Simulation summary

crystal & symmetry & case & theory & calculated E$_g$ [eV] \\
\hline
Ga3AlP2Sb2 & Amm2 & on the lattice of Ga3AlP2As2 & r2SCAN0 & 1.84 \\